Cu4CdHgSn2Te8 [Amm2] by SG4 -> volume of the unit cell (32 atoms) 941.0 Å³
iron disilicide (FeSi2) [Cmce] by BEEF-vdW -> volume of the unit cell (48 atoms) 597.6 Å³